Pt3TiLa2Si4 (P-4m2) was studied in r2SCAN meta-GGA, where its reflectance at a wavelength of 450 nm equals 46 %, its reflectance at a wavelength of 550 nm equals 51 %, its reflectance at a wavelength of 633 nm equals 49 % and its reflectance at a wavelength of 650 nm equals 50 %. Within r2SCAN meta-GGA, W5V4Ta2 (P-1) is found to have a reflectance at a wavelength of 450 nm of 54 %, a reflectance at a wavelength of 550 nm of 55 %, a reflectance at a wavelength of 633 nm of 57 % and a reflectance at a wavelength of 650 nm of 58 %. Within r2SCAN meta-GGA, Ga3Zn2Ca2 (C2/m) is found to have a reflectance at a wavelength of 450 nm of 60 %, a reflectance at a wavelength of 550 nm of 62 %, a reflectance at a wavelength of 633 nm of 61 % and a reflectance at a wavelength of 650 nm of 61 %. Within r2SCAN meta-GGA, SnPt9Sb2 (P2/m) is found to have a reflectance at a wavelength of 450 nm of 58 %, a reflectance at a wavelength of 550 nm of 60 %, a reflectance at a wavelength of 633 nm of 58 % and a reflectance at a wavelength of 650 nm of 57 %. InTaTiC (P-6m2) was studied in r2SCAN meta-GGA, where its reflectance at a wavelength of 450 nm equals 49 %, its reflectance at a wavelength of 550 nm equals 46 %, its reflectance at a wavelength of 633 nm equals 46 % and its reflectance at a wavelength of 650 nm equals 47 %. Au2Pd3Ba8 (Cmmm) was studied in r2SCAN meta-GGA, where its reflectance at a wavelength of 450 nm equals 28 %, its reflectance at a wavelength of 550 nm equals 39 %, its reflectance at a wavelength of 633 nm equals 43 % and its reflectance at a wavelength of 650 nm equals 45 %. Within r2SCAN meta-GGA, PdLaGeP (P4/nmm) is found to have a reflectance at a wavelength of 450 nm of 46 %, a reflectance at a wavelength of 550 nm of 38 %, a reflectance at a wavelength of 633 nm of 33 % and a reflectance at a wavelength of 650 nm of 32 %. IrNbB3 (Cmcm) was studied in r2SCAN meta-GGA, where its reflectance at a wavelength of 450 nm equals 56 %, its reflectance at a wavelength of 550 nm equals 51 %, its reflectance at a wavelength of 633 nm equals 53 % and its reflectance at a wavelength of 650 nm equals 54 %. Within r2SCAN meta-GGA, Cu2HfGa (P63/mmc) is found to have a reflectance at a wavelength of 450 nm of 51 %, a reflectance at a wavelength of 550 nm of 51 %, a reflectance at a wavelength of 633 nm of 49 % and a reflectance at a wavelength of 650 nm of 47 %. Within r2SCAN meta-GGA, Zn2AuPt2 (P4/mbm) is found to have a reflectance at a wavelength of 450 nm of 56 %, a reflectance at a wavelength of 550 nm of 61 %, a reflectance at a wavelength of 633 nm of 63 % and a reflectance at a wavelength of 650 nm of 64 %. Within r2SCAN meta-GGA, Mg3Pd2AgIn3 (P-62m) is found to have a reflectance at a wavelength of 450 nm of 63 %, a reflectance at a wavelength of 550 nm of 59 %, a reflectance at a wavelength of 633 nm of 69 % and a reflectance at a wavelength of 650 nm of 72 %. Within r2SCAN meta-GGA, RuYGe (I4/mmm) is found to have a reflectance at a wavelength of 450 nm of 58 %, a reflectance at a wavelength of 550 nm of 53 %, a reflectance at a wavelength of 633 nm of 48 % and a reflectance at a wavelength of 650 nm of 48 %. Within r2SCAN meta-GGA, IrZr3 (Cmcm) is found to have a reflectance at a wavelength of 450 nm of 55 %, a reflectance at a wavelength of 550 nm of 57 %, a reflectance at a wavelength of 633 nm of 59 % and a reflectance at a wavelength of 650 nm of 59 %. SnRuSc2 (P4/mmm) was studied in r2SCAN meta-GGA, where its reflectance at a wavelength of 450 nm equals 49 %, its reflectance at a wavelength of 550 nm equals 51 %, its reflectance at a wavelength of 633 nm equals 57 % and its reflectance at a wavelength of 650 nm equals 58 %. GaAg2Mg4 (R-3m) was studied in r2SCAN meta-GGA, where its reflectance at a wavelength of 450 nm equals 81 %, its reflectance at a wavelength of 550 nm equals 81 %, its reflectance at a wavelength of 633 nm equals 80 % and its reflectance at a wavelength of 650 nm equals 79 %. Within r2SCAN meta-GGA, FeMnHf2 (P4/mmm) is found to have a reflectance at a wavelength of 450 nm of 43 %, a reflectance at a wavelength of 550 nm of 38 %, a reflectance at a wavelength of 633 nm of 38 % and a reflectance at a wavelength of 650 nm of 39 %. Within r2SCAN meta-GGA, Ti4CN (P21/c) is found to have a reflectance at a wavelength of 450 nm of 46 %, a reflectance at a wavelength of 550 nm of 46 %, a reflectance at a wavelength of 633 nm of 46 % and a reflectance at a wavelength of 650 nm of 46 %. Within r2SCAN meta-GGA, LaScAu4In2 (R-3m) is found to have a reflectance at a wavelength of 450 nm of 48 %, a reflectance at a wavelength of 550 nm of 60 %, a reflectance at a wavelength of 633 nm of 68 % and a reflectance at a wavelength of 650 nm of 69 %. Au3Mg5 (I4/mcm) was studied in r2SCAN meta-GGA, where its reflectance at a wavelength of 450 nm equals 77 %, its reflectance at a wavelength of 550 nm equals 76 %, its reflectance at a wavelength of 633 nm equals 79 % and its reflectance at a wavelength of 650 nm equals 79 %. Within r2SCAN meta-GGA, Zn4Pd3MgSr2 (P-4m2) is found to have a reflectance at a wavelength of 450 nm of 56 %, a reflectance at a wavelength of 550 nm of 71 %, a reflectance at a wavelength of 633 nm of 73 % and a reflectance at a wavelength of 650 nm of 74 %. Ga2Cu2Pt (C2/m) was studied in r2SCAN meta-GGA, where its reflectance at a wavelength of 450 nm equals 58 %, its reflectance at a wavelength of 550 nm equals 58 %, its reflectance at a wavelength of 633 nm equals 62 % and its reflectance at a wavelength of 650 nm equals 63 %. Within r2SCAN+rVV10, Bi2GaLa (P6/mmm) is found to have a reflectance at a wavelength of 450 nm of 48 %, a reflectance at a wavelength of 550 nm of 52 %, a reflectance at a wavelength of 633 nm of 55 % and a reflectance at a wavelength of 650 nm of 55 %. Au2InSb (Pm) was studied in r2SCAN meta-GGA, where its reflectance at a wavelength of 450 nm equals 76 %, its reflectance at a wavelength of 550 nm equals 76 %, its reflectance at a wavelength of 633 nm equals 79 % and its reflectance at a wavelength of 650 nm equals 80 %. Within r2SCAN meta-GGA, Ir3Ge7 (Im-3m) is found to have a reflectance at a wavelength of 450 nm of 52 %, a reflectance at a wavelength of 550 nm of 48 %, a reflectance at a wavelength of 633 nm of 48 % and a reflectance at a wavelength of 650 nm of 49 %.